Simulation summary

We ran HSE12s on ordered Sn$_{0.5}$Ge$_{2.5}$C (space group Cmm2) (at 6 GPa) (remark: doubtful: the cell's symmetry or starting geometry may have kept it from a lower structure) and found that its average DOS within approximately ±0.2 eV of the Fermi level is 0.170 states/eV per atom.